First-principles data

Ga3NP2 [Pmm2] by DFT (PBEsol) → cell volume 201.9 Å³, number of formula units Z 2, volume per atom 16.82 Å³
AgAuS [C2/c, no. 15] by r2SCAN+rVV10 → cell volume 488.6 Å³, number of formula units Z 8, volume per atom 20.36 Å³